DFT results

| compound | space group | case | theory | remark | result |
|---|---|---|---|---|---|
| CaCuSF | P4/nmm | F vacancy, in the growth that favours it most | r2SCAN with HSE06 band edges | - | formation energy E_f of the defect with charge +1 for a Fermi level at the top of the valence band 0.48 eV; formation energy E_f of the defect with charge 0 for a Fermi level at the top of the valence band 2.58 eV; formation energy E_f of the defect with charge -1 for a Fermi level at the top of the valence band 5.91 eV |
| Se4 Sn1 Zn2 | I-4 | Al_Zn, Wyckoff position 2c at (0, 0.5, 0.25), growth conditions giving the defect its lowest formation energy | r2SCAN+rVV10 with HSE06 band edges | - | formation energy E_f of the defect with charge +1 for a Fermi level at the top of the valence band -0.81 eV; formation energy E_f of the defect with charge 0 for a Fermi level at the top of the valence band 0.94 eV |
| H6 Na1 Ru1 Y1 | F-43m | Co_Ru, under the most favorable growth conditions for the defect | r2SCAN with HSE06 band edges | further charges may be stable | formation energy E_f of the defect with charge +3 for a Fermi level at the top of the valence band -1.23 eV; formation energy E_f of the defect with charge +2 for a Fermi level at the top of the valence band -1.41 eV; formation energy E_f of the defect with charge +1 for a Fermi level at the top of the valence band -1.90 eV; formation energy E_f of the defect with charge 0 for a Fermi level at the top of the valence band 1.22 eV; formation energy E_f of the defect with charge -1 for a Fermi level at the top of the valence band 4.52 eV |
| As1 B6 | R-3m | O_As, under the most favorable growth conditions for the defect | r2SCAN with HSE06 band edges | - | formation energy E_f of the defect with charge +1 for a Fermi level at the top of the valence band 3.17 eV; formation energy E_f of the defect with charge 0 for a Fermi level at the top of the valence band 3.89 eV; formation energy E_f of the defect with charge -1 for a Fermi level at the top of the valence band 6.21 eV |